crystal, symmetry, case, functional, remark, result
Rb3PbMg2Cl9, P-3m1, -, r2SCAN+rVV10, -, electron effective mass in the ab plane 0.40 m_e; me* along c 0.67 m_e
tetragonal Al5MnNi2, I4/mmm, -, r²SCAN, -, manganese electric field gradient (Vzz) -0.95 ×10²¹ V/m²; EFG asymmetry (Mn) 0.00; magnitude of e²qQ/h at the Mn site 7.62 MHz; Mn NQR frequency ν_NQR (highest line) 2.29 MHz; nickel electric field gradient (Vzz) 0.36 ×10²¹ V/m²; EFG asymmetry (Ni) 0.00
monoclinic BiITe, P21/m, tellurium-on-iodine antisite (Te_I), DD-RSH-CAM, further charges may be stable, acceptor ionization energy (0/1−) 0.25 eV; (0/1−) defect level below the bottom of the conduction band 1.56 eV
monoclinic AgCaGa4 (110), C2/m, 10.2 Å film, r2SCAN+D3(BJ)-ATM, "doubtful: the cells may differ in a second way, such as a distortion that only some of them made, so their differences needn't come from the stated change", mean density of states in a window of roughly ±0.2 eV centred on EF 0.371 states/eV per atom
tetragonal O5TaV, P4/n, conduction electrons, r2SCAN + SOC, -, peak thermoelectric power factor per relaxation time at 300 K 11 ×10¹⁰ W/(m K² s); peak thermoelectric power factor per relaxation time at 600 K 26 ×10¹⁰ W/(m K² s); peak thermoelectric power factor per relaxation time at 900 K 40 ×10¹⁰ W/(m K² s)
PdPt4Cu, P4/mmm, -, r²SCAN, -, magnitude of ms(Pd) with SOC 0.09 μB; magnitude of ms(Pt) with SOC 0.06 μB; net spin magnetic moment including spin–orbit interaction 0.32 μB per formula unit
tetragonal Al5Zr3, I4/mmm, -, r²SCAN, -, CIELAB lightness L* 80; a* value 1; b* value 3; CIELAB chroma C* 3
Ru3CoAgAl4, Fmm2, +3.6% biaxial strain in the (001) plane, PBEsol, -, magnetic moment per atom 0.25 μB/atom